Calculated properties

1. MnPt6Zn5 [Cmmm]: MACE-MPA-0 (machine-learned potential) (remark: not the ground state) cell volume (24 atoms) 351.4 Å³, volume per atom 14.64 Å³